Calculated properties

* C19H13NO (space group P-1): r²SCAN+rVV10 average Bader volume of C 10.4 Å3, average Bader volume of H 6.3 Å3, average Bader volume of O 18.3 Å3, average Bader volume of N 11.3 Å3
* Dy2O3 (space group Pbcn): r²SCAN (remark: 4f moments left out) magnetization M 0.00 Bohr magnetons per atom
* Pt3In2Sn (space group Cmcm): r²SCAN average Bader volume of Pt 22.9 Å3, average Bader volume of In 17.6 Å3, average Bader volume of Sn 18.0 Å3
* alpha-quartz SiO2, magnesium-sodium pair (Mg_{Si}–Na_{i}): HSE06 (remark: the host may rearrange around Mg_Si–Na_i(-3); Mg_Si–Na_i(-3) may not be converged; at or just beyond a band edge in HSE06) transition level ε(-/3-) measured from the VBM 8.13 eV, transition level ε(-/3-) measured down from the CBM -0.35 eV
* MgHfZrAg (space group P4mm): TM D(E) averaged from about 0.2 eV below to about 0.2 eV above E_F 0.468 states/eV per atom, mean Fermi speed 4.464 10⁵ m/s
* Sr3In2O6 (space group I4/mmm): PBEsol lowest zone-center optical phonon frequency (negative if imaginary) -72.28 1/cm, average high-frequency dielectric constant 4.390, directionally averaged long-wavelength refractive index 2.095
* Pr4Ni2InB6 (space group R-3m): r²SCAN (remark: 4f moments left out) magnetization M 0.00 Bohr magnetons per atom
* Ag2Ga2Te3Se (space group C2), fluorine substituting for selenium (F_{Se}), at the chemical potential limit most favorable to the defect: r²SCAN+rVV10 with HSE06 band edges defect formation energy at the valence band maximum (q = +1) 1.14 eV, defect formation energy at the valence band maximum (q = 0) 2.19 eV, defect formation energy at the valence band maximum (q = -1) 2.59 eV
* ErPdTl (space group P-62m): r²SCAN unscreened free-electron (Drude) plasma energy 3.68 eV, lowest principal unscreened plasma frequency 2.90 eV, energy of the lowest-lying plasmon 11.60 eV, percentage of solar radiation absorbed by an opaque slab 44 %, daylight transmission at 10 nm thickness 24 %, width of the hyperbolic frequency range 0.00 eV
* ZrTi2Mn9 (space group C2/m): r²SCAN formation energy from the elements -0.04 eV atom⁻¹
* CaScCu2Ge2 (space group P-3m1): PBEsol lowest zone-center optical phonon frequency (negative if imaginary) 50.49 1/cm
* Ca3SiBr2(001) slab (space group Immm): r²SCAN surface ionisation energy 2.41 eV